C19H17NS2 (space group #2) by r2SCAN+rVV10 => volume 10.0 Å³ per atom
LaPd2PtGe (lanthanum palladium platinum germanide) (space group #107) by r2SCAN meta-GGA => width of hyperbolic range 0.00 eV, mean interband ε2 from 800 to 2500 nm 37
LiFeI4 (lithium iron iodide) (space group #112) by r2SCAN+U+rVV10 => electrons per atom (filled shells, Fe 3d) 6.1, band centre from the valence band top (filled shells, Fe 3d) -5.48 eV, electrons per atom (filled shells, I 5p) 5.4, band centre from the valence band top (filled shells, I 5p) -1.38 eV
ordered In0.5Al0.5Sb (space group #160) by r2SCAN+rVV10 => mean on site force constant (In) 124 N/m, mean on site force constant (Al) 119 N/m, mean on site force constant (Sb) 139 N/m
intermetallic Ca3Ni8Cu (space group #166) by r2SCAN meta-GGA => electrons per atom (filled shells, Ni 3d) 8.9, band centre from the Fermi level (filled shells, Ni 3d) -1.81 eV, electrons per atom (filled shells, Cu 3d) 9.8, band centre from the Fermi level (filled shells, Cu 3d) -3.22 eV
TaSe3 (tantalum selenide) (space group #11), (100) face, half a plane of Se termination above half a plane of Se and Ta by r2SCAN+rVV10 => surface energy 0.32 J/m²
K5Y2Si4O13F (space group #11) by r2SCAN meta-GGA => energy above hull 0.0 meV/atom, cohesive energy 5.80 eV/atom, density 3.19 g/cm³
Sr2MgNbO6 (strontium magnesium niobium oxide) (space group #225) by r2SCAN meta-GGA => calculated whole band gap of the insulating spin 4.32 eV
Sc2MnRh5B2 (scandium manganese rhodium boride) (space group #127) by r2SCAN meta-GGA => mean interband ε2 from 800 to 2500 nm 30
Al3O3(PO4) (space group #160) by r2SCAN meta-GGA => powder d 0.48 pm/V, largest d with pump and harmonic polarised alike 0.82 pm/V, Miller ratio 0.086 pm/V
Sc3MgFe8 (space group R3m) by r2SCAN + spin-orbit coupling => magnetic anisotropy energy -0.0080 meV per magnetic atom, spin magnetisation 1.05 T
AgAuAl2O4 (silver gold aluminum oxide) (space group #187), +1% uniaxial strain along [0001] by PET-OMat-S (machine-learned potential) => volume 11.5 Å³ per atom
C15H10BrNO2 (space group #9) by r2SCAN+rVV10 => nearest neighbours (C–H) 1.08 Å, nearest neighbours (C–O) 1.21 Å, nearest neighbours (C–C) 1.35 Å, nearest neighbours (C–N) 1.37 Å, nearest neighbours (C–Br) 1.85 Å
CrPt6Cu5 (space group Immm) by r2SCAN meta-GGA => shear modulus 74.0 GPa, Young's modulus 199 GPa, Poisson ratio 0.34, density 15.7 g/cm³, hydrostatic bulk modulus 211 GPa, universal anisotropy index 0.81
Li3Sc3SiS8 (space group R-3m) by r2SCAN meta-GGA => distance to the next valence band 0.00 eV
EuMg2Bi2 (space group P-3m1) by r2SCAN+rVV10 => band centre from the valence band top (filled shells, Bi 6p) -2.75 eV
ordered MgSe0.8S0.2 (space group #166) by r2SCAN meta-GGA => volume 19.9 Å³ per atom
SrPtSe6 (space group P-1) by DFT (PBEsol) => hole mass (harmonic mean over directions) 0.421 m_e, shear modulus (Hill average) 10.93 GPa, Young's modulus (Hill average) 28.58 GPa, Poisson's ratio (Hill average) 0.308, longitudinal speed of sound in a polycrystal 2.740 km/s
Sr2AcNpN4 (strontium actinium neptunium nitride) (space group #10) by r2SCAN meta-GGA => electron mass (at 3° from the normal to the bc plane) 0.41 m_e, electron mass (at 3° from c) 0.84 m_e, electron mass (along b) 1.2 m_e
Sr2LaInSe5 (strontium lanthanum indium selenide) (space group #36) by r2SCAN+rVV10 => hole mass (along b) 0.77 m_e, hole mass (along a) 2.8 m_e, hole mass (along c) 12 m_e
MoVS4, neutral S vacancy (next to 1 Mo and 2 V) in a sheet, 36-atom cell, from the pure elements by N12 (remark: doubtful: it includes the strain energy of another functional's geometry) => formation energy 1.57 eV
Cu2SiS3 (space group #36) by r2SCAN meta-GGA => shear modulus 39.7 GPa, Young's modulus 104 GPa, Poisson ratio 0.30, density 3.99 g/cm³, hydrostatic bulk modulus 88.1 GPa, universal anisotropy index 0.26 [experimental value: density 3.81 g/cm³ (high-temperature form)]
Ru7Rh2 (space group P-31m) by MACE-MPA-0 (machine-learned potential) => lowest optical phonon at the zone centre (negative if imaginary) 100.5 cm⁻¹
K2V8O21 (potassium vanadium oxide) (space group #12) by r2SCAN meta-GGA => energy above hull 6 meV/atom, cohesive energy 5.69 eV/atom, density 3.44 g/cm³
Cu2GeSe3 (space group #157) by r2SCAN meta-GGA => unscreened plasma energy of free electrons 1.85 eV, least unscreened plasma energy over polarisations 1.50 eV, lowest plasmon 16.76 eV, sunlight absorbed by an opaque piece 67 %, daylight through a 10 nm film 49 %, width of hyperbolic range 0.00 eV
Tl2SiS3 (space group P-1), S on Si's site, in the growth that favours it most by r2SCAN+rVV10 with HSE06 band edges => formation energy with Fermi level in mid gap 0.54 eV
Ag (111) contact to SnSe2 monolayer by r2SCAN+rVV10 with HSE06 band edges (remark: this method failed a lab check: a barrier's change between two contacts, against spectra) => electron barrier -0.0115 eV, hole barrier 1.45 eV
(001) Sn2H3CPO3Cl2 surface (space group #2), Sn termination above Cl by r2SCAN+rVV10 => outer atoms move out from slab middle (Sn) -0.07 Å
KAcCoO4 (potassium actinium cobalt oxide) (space group #11) by r2SCAN+U => energy above hull 103 meV/atom, density 4.50 g/cm³, formation energy with spin-orbit coupling -2.099 eV/atom
K3PuP2S8 (space group #14) by r2SCAN+rVV10 => calculated band gap 0.85 eV
HgGe(PO4)2 (space group C2/m) by HSE06 hybrid DFT => static dielectric constant 7.1
KAs2 (potassium arsenide) (space group #12) by r2SCAN+rVV10 => formation energy -0.46 eV per atom [experimental value: KAs2 (phase not stated): formation enthalpy -127.2 kJ/mol (298 K)]